Crystal	Space group	Case	Method	Wavenumber below which modes carry 50% of the heat in a polycrystal with 100 nm grains [cm-1]	Wavenumber below which modes carry 90% of the heat in a polycrystal with 100 nm grains [cm-1]
HfZr₂Ni₄Bi₂Sb₂	#121	600 K	r2SCAN	54	134
dicalcium plumbide	#62	300 K	r2SCAN	36	126
Sr₆CdSn(BO₃)₆	#148	600 K	r2SCAN	51	141
aluminium monotelluride	#194	600 K	r2SCAN+rVV10	63	90
BaPdTeO₆	#149	600 K	r2SCAN	86	283
ordered BaTe₀.₅Se₀.₃₇₅S₀.₁₂₅	#166	600 K	r2SCAN+rVV10	43	82
erbium trichloride	#12	300 K	r2SCAN+rVV10	33	102
TiTaO₄	#109	600 K	r2SCAN+U	79	293
Mg2MnTaO6	P1	at 600 K	r2SCAN+U	83	307
As2S5	C2/c	at 300 K	r2SCAN+rVV10	59	189
Ba₂IrNbO₆	#225	300 K	r2SCAN	89	313
strontium yttrate	#63	300 K	r2SCAN	108	227
LiBaAgGeS₄	#82	300 K	r2SCAN	40	101
Cu₂MgSiSeS₃	#8	600 K	r2SCAN	45	133